DFT results

Compound	Symmetry	Method	Remark	Result
InAgSb	P4/nmm, No. 129	DFT-PBEsol	-	volume of the conventional unit cell 147.9 Å³; number of formula units Z 2
Ni$_{4}$PtRh$_{5}$	P3m1, No. 156	DFT-HSE06	doubtful	unit cell volume (Z = 1) 132.0 Å³
ZrHfGe	P$\bar{6}$2m, No. 189	DFT-r2SCAN	-	unit cell volume 178.6 Å³; number of formula units Z 3
AgCuGa2Te3S	#8	DFT-PBEsol	-	volume of the conventional unit cell (16 atoms) 413.5 Å³
Zn$_{5}$P$_{2}$Se$_{2}$	P$\bar{4}$m2, No. 115	r2SCAN+rVV10	-	conventional cell volume (9 atoms) 178.5 Å³
YSn2TaN4	P1	r2SCAN+rVV10	-	volume of the unit cell (80 atoms) 1396 Å³; volume per atom 17.45 Å³
Mn$_{2}$SbAs	P$\bar{6}$m2, No. 187	DFT-r2SCAN	-	unit cell volume 78.48 Å³; number of formula units Z 1
pyrochlore lutetium titanate	Fd$\bar{3}$m, No. 227	DFT-PBEsol	-	unit cell volume 992.0 Å³; number of formula units Z 8
Cs2Sr2IrO6	C2/m	DFT-r2SCAN	-	conventional cell volume 436.7 Å³; number of atoms in the cell 22; volume per atom 19.85 Å³
NiHg	Pm$\bar{3}$m, No. 221	DFT-r2SCAN	-	unit cell volume 30.09 Å³; number of formula units Z 1
D022 Ni$_{3}$V	-	DFT-r2SCAN	-	unit-cell volume 86.80 Å³; number of formula units Z 2; volume per atom 10.85 Å³
Ti4C3As	P63/mmc	DFT-PBEsol	-	unit cell volume (16 atoms) 182.1 Å³